Simulation summary

HSE06 predicts that the neutral Ag vacancy in CaAg$_2$IrF$_8$ (#10) (36-atom cell, from the pure elements) (remark: doubtful: it includes the strain energy of another functional's geometry) has a defect formation enthalpy ΔH$_f$ of 1.18 eV.

r2SCAN with HSE06 band edges predicts that N incorporated on the O sublattice in Sr$_6$Y$_2$Al$_4$O$_{15}$ (#5) (site 2a at 0 0.5 0) has a no. of unpaired electrons for defect charge +1 of 2, a no. of unpaired electrons for defect charge 0 of 1 and a no. of unpaired electrons for defect charge -1 of 0.00.

r2SCAN+rVV10 shifted to the HSE06 gap predicts that C$_3$Se$_2$Cl$_4$ (#11) has a theoretical onset energy in excess of the band gap E$_g$ of 0.12 eV, a direct-transition absorption onset at α = 10 × 10⁴ cm⁻¹ of 2.81 eV, an optical absorption coefficient for vertical transitions at a wavelength of 589 nm of 0.00 per μm and an ideal solar cell efficiency for a 0.5 μm thick absorber with direct absorption only of 9.3 %.

r2SCAN+rVV10 predicts that K2PtS15 (Cc) has a formation energy from the elements of -0.34 eV atom⁻¹.

r2SCAN+rVV10 predicts that Cmce Ga(100) on Pnma GeSe(100) has a shortest nearest-neighbor distance across the interface of 2.77 Å and an interfacial dipole of 0.11 eV.

r2SCAN gives a (031)-oriented surface of Hf$_2$Ti$_3$Ge$_4$ (#62) an E$_{vac}$ − E$_F$ of 4.24 eV.

r2SCAN predicts that Hf incorporated on the Ti sublattice in Zr$_3$Ti$_3$GaSb$_2$ (#189) (16.7% Hf) has a DOS near E$_F$ (about ±0.4 eV) of 0.513 states/eV per atom.

r2SCAN gives Mo$_2$OsB$_2$ (#58) (remark: metallic, and in good metals electrons carry most of the heat) a B/G of 2.00, a longitudinal acoustic velocity of 6.83 km s⁻¹, a shear wave velocity of 3.74 km s⁻¹, an average sound velocity of 4.17 km s⁻¹, a Debye temperature θ$_D$ of 557 K and a minimum lattice thermal conductivity of 1.6 W/(m K).

r2SCAN gives Hf$_2$ZrZn$_3$ (#123) an abs(C$_Q$) for Zr of 2.52 MHz and a highest Zr NQR frequency of 0.756 MHz.

r2SCAN gives CaPdZnSi$_2$ (#119) a T$_c$ (μ* = 0.10) of 0.00 K and a T$_c$ (μ* = 0.16) of 0.00 K.

r2SCAN+rVV10 gives HfSnSe4 (C2/m) an imaginary part of the dielectric constant due to interband transitions at 3 eV of 5.1 and an imaginary part of the dielectric constant due to interband transitions at 5 eV of 9.6.

PBEsol predicts that ScGeO (#129) has a bulk modulus B of 106 GPa.